Computed values

[rev-vdW-DF2] W₃MoSe₄Te₄ (Cm), +1% uniaxial strain along [100] (remark: doubtful): conduction-band effective mass = 0.54 mₑ
[vdW-DF2] rhombohedral LaAlO3 (R-3c), +3% shear strain between [0001] and [11-20]: conduction-band effective mass = 0.75 mₑ
[rVV10] ordered HfS₀.₅Se₁.₅ (P2₁/m), atomically thin sheet, 1 layer (remark: doubtful): conduction-band effective mass = 0.37 mₑ
[LDA] Cs₂KNaOI₂ (Immm): conduction-band effective mass = 0.33 mₑ
[LAK] In₄GaScN₆ (P3): conduction-band effective mass = 0.19 mₑ
[r²SCAN+U] AuCr(SO4)2 (C2/m): conduction-band effective mass = 7.30 mₑ
[WC] Ag₃P (Pm-3m): conduction-band effective mass = 0.28 mₑ
[r²SCAN+rVV10] HfBr4 (P2/c): conduction-band effective mass = 3.00 mₑ
[r²SCAN] CsK(BH₄)₂ (R-3m): conduction-band effective mass = 0.64 mₑ
[r²SCAN+SOC] Zn₂GeTe₄ (I-42m): conduction-band effective mass = 0.51 mₑ
[TASK] Cu₂Ga₂TeS₃ (C2): conduction-band effective mass = 0.20 mₑ
[r²SCAN+U] BaFeRhO₆ (P312): conduction-band effective mass = 26.00 mₑ
[r²SCAN] LiTlZnF4 (P21/m): conduction-band effective mass = 0.70 mₑ
[PBEsol] In2Al2P3Sb (Pmm2): conduction-band effective mass = 0.11 mₑ
[r²SCAN+D3(BJ)] AlGaTeSe4 (I-4) (remark: doubtful): conduction-band effective mass = 0.28 mₑ
[PBEsol] alpha-BiFeO₃, +3.6% shear strain between [0001] and [11-20] (remark: doubtful): conduction-band effective mass = 4.11 mₑ
[r²SCAN] SrAgVO₄ (P2₁/m): conduction-band effective mass = 1.50 mₑ
[PBEsol] Cd₂Sn₂SiO₈ (C2/m), at 2.5 GPa: conduction-band effective mass = 0.22 mₑ
[PBEsol] BaPtS₆ (P-1) (remark: doubtful): conduction-band effective mass = 0.65 mₑ
[TASK] LiNbO3-type ZnGeO₃, at 1.5 GPa: conduction-band effective mass = 0.29 mₑ
[r²SCAN] Si₂C₃ (C2/m), +2% uniaxial strain along [100], other dimensions held: conduction-band effective mass = 0.57 mₑ
[r²SCAN] ZnMn3Cr8S16 (R3m): conduction-band effective mass = 0.88 mₑ
[r²SCAN] Ca₂RuP₄ (P2₁/c): conduction-band effective mass = 0.37 mₑ
[r²SCAN+D3(BJ)-ATM] KZnSO₄F (C2/c): conduction-band effective mass = 0.53 mₑ
[r²SCAN+rVV10] β-TeO2 (Pbca): conduction-band effective mass = 0.51 mₑ
[AK13] Pb₂ScBiO₆ (Fm-3m): conduction-band effective mass = 0.49 mₑ
[r²SCAN] PbGe4O9 (P321): conduction-band effective mass = 0.84 mₑ
[r²SCAN] KLuS₂ (P6₃/mmc): conduction-band effective mass = 0.54 mₑ
[r²SCAN+rVV10] Hf₂Ni₂AlAs (I-42d) (remark: doubtful: the result may have an error that comes from the set-up or the analysis): conduction-band effective mass = 0.63 mₑ
[r²SCAN] SmTaO₄ (C2/c): conduction-band effective mass = 1.30 mₑ
[r²SCAN] BaMgF₄ (Cmcm), +3% uniaxial strain along [010]: conduction-band effective mass = 0.52 mₑ
[BEEF-vdW] BiSeO (I4/mmm): conduction-band effective mass = 0.29 mₑ